We ran r²SCAN on Yb2PI (space group R-3m) and found that its unit-cell volume (hexagonal axes, Z = 3) is 331.3 Å³ and its volume per atom is 27.61 Å³. When PdNiCu$_3$ (space group C2/c) is calculated with r2SCAN+rVV10, the unit-cell volume is 236.5 Å³, the number of atoms in the cell is 20 and the volume per atom is 11.82 Å³. We ran r²SCAN on Pt3Ge2 (space group Cmcm) and found that its unit-cell volume (Z = 4) is 323.6 Å³. When PtZn2Ge (space group P63/mmc) is calculated with GGA-PBEsol, the unit-cell volume (8 atoms) is 125.7 Å³.